Computed values

Na2HgTe2 [Ibam] by r2SCAN+rVV10 → mean Bader charge on sodium atoms 0.85 e, mean Bader charge on mercury atoms 0.04 e, mean Bader charge on tellurium atoms -0.87 e
orthorhombic Ba2Mg2Sr [Cmmm] by DFT (r2SCAN) → mean Bader charge on barium atoms 0.67 e, mean Bader charge on strontium atoms 1.13 e, mean Bader charge on magnesium atoms -1.23 e
monoclinic BCuSe2 [C2/m] by DFT (r2SCAN) → mean Bader charge on copper atoms 0.52 e, mean Bader charge on boron atoms 0.64 e, mean Bader charge on selenium atoms -0.58 e
tetragonal As2HfV2Zr [I4mm] by DFT (r2SCAN) → mean Bader charge on hafnium atoms 1.33 e, mean Bader charge on zirconium atoms 1.34 e, mean Bader charge on vanadium atoms 0.51 e, mean Bader charge on arsenic atoms -1.85 e
cubic Ba4Nb3O12Zn [Im-3m] by DFT (r2SCAN) → mean Bader charge on barium atoms 1.59 e, mean Bader charge on zinc atoms 1.38 e, mean Bader charge on niobium atoms 2.70 e, mean Bader charge on oxygen atoms -1.32 e
monoclinic Se4UZr [C2/m] by r2SCAN+rVV10 → mean Bader charge on uranium atoms 1.94 e, mean Bader charge on zirconium atoms 2.04 e, mean Bader charge on selenium atoms -0.99 e
monoclinic InNiSe3Ti [P2_1/m] by DFT (r2SCAN) → mean Bader charge on nickel atoms 0.23 e, mean Bader charge on indium atoms 0.73 e, mean Bader charge on titanium atoms 1.65 e, mean Bader charge on selenium atoms -0.87 e
trigonal Br6CeLiPb [P-31c] by r2SCAN+U → mean Bader charge on lithium atoms 0.92 e, mean Bader charge on lead atoms 1.26 e, mean Bader charge on cerium atoms 2.00 e, mean Bader charge on bromine atoms -0.70 e